Computed values

r2SCAN meta-GGA run on D022 titanium trialuminide(112) surface, TiAl3 termination above TiAl3 finished: work function = 4.21 eV
HSE06 hybrid DFT run on ZrO2 (zirconium(IV) oxide), vacancy-mediated Y diffusion on the Zr sublattice, monoclinic, 5- charge state (remark: The guest and the vacancy have formal charges of one sign, so they may repel, and be kept together only by the definition; this method missed its lab check) finished: diffusion barrier along [0 0 1] = 2.49 eV
HSE06 hybrid DFT run on Na3Ga (P4/mmm) finished: DOS within ~0.2 eV of EF = 0.413 states/eV per atom, avg. Fermi velocity vF = 6.823 10⁵ m/s
r2SCAN meta-GGA run on BiAl2SbO8 (Cmmm), T/K = 300 finished: κph ∥ a = 27 W/(m K), LTC along the b-axis = 20 W/(m K), c-axis phonon thermal conductivity kph = 27 W/(m K)
DFT-LDA run on Ta5MoN6 (Imm2) (remark: doubtful: it includes the strain energy of another functional's geometry) finished: heat of formation = -1.43 eV/atom
r2SCAN+rVV10 run on cubic HoAs(100)/monoclinic Y2SiO5(10-1) interface (remark: this method failed a lab check: work of separation) finished: W_sep = 1.05 J m-2
r2SCAN+rVV10 run on Zn4Se3S (I-42m), (110) surface finished: surface energy = 0.59 J m-2
r2SCAN+rVV10 run on P6/mmm HfB2(10-11) on R3m BaTiO3(11-20) finished: shortest nearest-neighbour distance across the interface = 1.49 Å, potential step due to the interface dipole = 0.83 eV